Simulation summary

formula  symmetry  theory  remark  result
Pb4S3Te  Cm, #8  revPBE  -  volume of the unit cell 599.3 Å³; number of formula units Z 2
Ge5Se7  C2/m, #12  DFT-PBEsol  -  volume of the unit cell (24 atoms) 530.2 Å³
CaTi2S4  Fd-3m, #227  DFT-PBEsol  -  volume of the unit cell (Z = 8) 1190 Å³
GaO  P63mc  SCAN  -  volume of the unit cell 53.21 Å³; number of formula units Z 2
hexagonal LaCl3  P63/m  DFT-PBE  -  volume of the unit cell (8 atoms) 218.3 Å³
manganese(III) phosphate  P21/c, #14  r²SCAN+U+rVV10  -  volume of the unit cell (Z = 4) 324.5 Å³; volume per atom 13.52 Å³
Ruddlesden-Popper Sr2TiO4  I4/mmm  DFT-PBEsol  -  volume of the unit cell (Z = 2) 187.2 Å³
BaAu2SnTe2Se2  C2, #5  DFT-PBEsol  doubtful: it relaxed to a cell whose proportions differ from the given one's by over 8%  volume of the unit cell 487.3 Å³; number of formula units Z 2
La2MnNbO6  P21/c  DFT-r2SCAN  -  volume of the unit cell (20 atoms) 265.6 Å³
SnSi3  P-6m2, #187  DFT-PBEsol  -  volume of the unit cell 185.8 Å³; number of atoms in the cell 8
silver bismuth tungstate  I-4, #82  DFT-r2SCAN  -  volume of the unit cell 323.5 Å³; number of formula units Z 2
epsilon-iron monosilicide  -  DFT-PBEsol  -  volume of the unit cell (8 atoms) 85.53 Å³
lead aluminate  Amm2, #38  DFT-PBE  -  volume of the unit cell (28 atoms) 397.0 Å³; volume per atom 14.18 Å³
CdAlSbS  R3m  DFT-r2SCAN  -  volume of the unit cell (hexagonal axes, Z = 3) 328.0 Å³
L12 AuAg3  Pm-3m  CHGNet 0.3.0 (machine-learned potential)  -  volume of the unit cell 71.97 Å³; number of formula units Z 1
PbVO3Cl  Pnma, #62  vdW-DF2  -  volume of the unit cell (24 atoms) 421.0 Å³
RaBa3SrO(O2)4  I4mm  DFT-r2SCAN  -  volume of the unit cell 1437 Å³; number of formula units Z 6
ZrNiAs  P63/mmc, #194  DFT-r2SCAN  -  volume of the unit cell (6 atoms) 95.88 Å³
InAlP2  P3m1  GFN1-xTB (tight binding)  -  volume of the unit cell (4 atoms) 95.26 Å³
Ca2Sn3PbTe6  C2  DFT-HSE06  -  volume of the unit cell 790.2 Å³; number of atoms in the cell 24
LiCuBr2  P-4m2, #115  PBE+D3(BJ)  -  volume of the unit cell (4 atoms) 87.55 Å³
MgPb2S3  Immm, #71  DFT-HSE06  -  volume of the unit cell (12 atoms) 284.2 Å³
Sr7Bi16HgO48  P-31m, #162  DFT-HSE06  -  volume of the unit cell 1134 Å³; number of atoms in the cell 72
alpha-ZrSi  Pnma  PET-OMAD-S (machine-learned potential)  -  volume of the unit cell (Z = 4) 138.3 Å³
FeCo6Ni2  Immm, #71  DFT-r2SCAN  -  volume of the unit cell 195.3 Å³; number of atoms in the cell 18
Ru3WO8  Immm, #71  DFT-HSE06  -  volume of the unit cell 255.0 Å³; number of atoms in the cell 24
Pt4Ni3Ga  I4/mmm, #139  DFT-r2SCAN  doubtful  volume of the unit cell 215.0 Å³; number of atoms in the cell 16
In4PN3  P-43m, #215  DFT-r2SCAN  -  volume of the unit cell (8 atoms) 143.0 Å³
IrCoNi2Si4  Pm, #6  DFT-PBEsol  -  volume of the unit cell 99.28 Å³; number of atoms in the cell 8; volume per atom 12.41 Å³
BiGaS2Te  Imm2, #44  PET-MAD-S 1.6 (machine-learned potential)  -  volume of the unit cell 671.7 Å³; number of formula units Z 4
Cd2Zn4S3Se3  P3m1, #156  PET-MAD-S 1.6+D3(BJ) (machine-learned potential)  -  volume of the unit cell 271.0 Å³; number of formula units Z 1; volume per atom 22.59 Å³
ZrSnW2N6  P21/c  r²SCAN+rVV10  -  volume of the unit cell (Z = 4) 507.2 Å³